Computed values

formula & space group & functional & Ca 3d PDOS at E$_{F}$ (states/eV/Ca atom) & Ag 4d PDOS at E$_{F}$ (states/eV/Ag atom) & Au 5d PDOS at E$_{F}$ (states/eV/Au atom) & Sn 5s PDOS at E$_{F}$ (states/eV/Sn atom) & Sn 5p PDOS at E$_{F}$ (states/eV/Sn atom) \\
\hline
CaAgAuSn & F$\bar{4}$3m, no. 216 & DFT-r2SCAN & 0.30 & 0.031 & 0.065 & 0.036 & 0.38 \\